CuIn3P2S2 (P-4m2) by r2SCAN shifted to the HSE06 gap => refractive index at 589 nm (across c) 3.12, refractive index at 589 nm (along c) 3.11
Tl3AgTe2 (P2_1/c) by r2SCAN+rVV10 shifted to the HSE06 gap => refractive index at 589 nm (along b) 4.35, refractive index at 589 nm (at 16° from c) 4.75, refractive index at 589 nm (at 42° from a) 5.28
Cs3PrY2Se6 (C2/m) by r2SCAN+rVV10 shifted to the HSE06 gap => refractive index at 589 nm (perpendicular to the ab plane) 2.35, refractive index at 589 nm (along b) 2.45, refractive index at 589 nm (along a) 2.45
CoPO4 (Pna21) by r2SCAN+U shifted to the HSE06 gap => refractive index at 589 nm (along a) 1.85, refractive index at 589 nm (along b) 1.80, refractive index at 589 nm (along c) 1.72
CdBeS2 (I-42d) by r2SCAN shifted to the HSE06 gap => refractive index at 589 nm (across c) 2.42, refractive index at 589 nm (along c) 2.33
iron trifluoride (FeF3) (R-3) by r2SCAN+U+rVV10 shifted to the HSE06 gap => refractive index at 589 nm (across c) 1.59, refractive index at 589 nm (along c) 1.51 [experimental value: FeF3 (R-3c): refractive index 1.541 (at 589 nm, in the basal plane), refractive index 1.552 (at 589 nm, along c)]
gadolinium zirconate (Gd2Zr2O7) (P2_1/c) by r2SCAN shifted to the HSE06 gap => refractive index at 589 nm (along b) 2.05, refractive index at 589 nm (at 25° from c) 2.07, refractive index at 589 nm (at 40° from a) 2.08
orthorhombic barium disilicide (Pnma) by r2SCAN shifted to the HSE06 gap => refractive index at 589 nm (along a) 3.75, refractive index at 589 nm (along b) 4.49, refractive index at 589 nm (along c) 4.37
SrAg2S2 (P-3m1) by r2SCAN shifted to the HSE06 gap => refractive index at 589 nm (across c) 2.65, refractive index at 589 nm (along c) 2.77
Mg2CoI6 (P-31m) by r2SCAN+U+rVV10 shifted to the HSE06 gap => refractive index at 589 nm (across c) 2.21, refractive index at 589 nm (along c) 2.16
Ac2ScVO6 (P21/c) by r2SCAN+U shifted to the HSE06 gap => refractive index at 589 nm (at 45° from c) 2.09, refractive index at 589 nm (along b) 2.13, refractive index at 589 nm (at 11° from a) 2.15
C4H8Cd3N6O10S2 (P2_1/c) by r2SCAN+rVV10 shifted to the HSE06 gap => refractive index at 589 nm (along b) 1.58, refractive index at 589 nm (perpendicular to the bc plane) 1.69, refractive index at 589 nm (along c) 1.73